{"compound": "TaRhCu₂", "space_group": "I4̄m2", "method": "MS1", "unit cell volume [Å³]": 107.1, "number of formula units Z": 2}
{"compound": "Ti2NiBe3", "space_group": "R-3m", "method": "r²SCAN", "unit cell volume (hexagonal axes) [Å³]": 203.9, "number of formula units Z": 3}